Formula; Space group; Theory; Electronic heat capacity coefficient γ [mJ/(mol K²)]
Co4AlB; I422, #97; PBEsol+DMFT; 78.30
RuCuZn2; Fm-3m, #225; PBEsol+DMFT; 2.596
Sr2HfNbO6; P4/mmm, #123; PBEsol+DMFT; 11.35
LaPd2Ga; P63/mmc, #194; PBEsol+DMFT; 4.536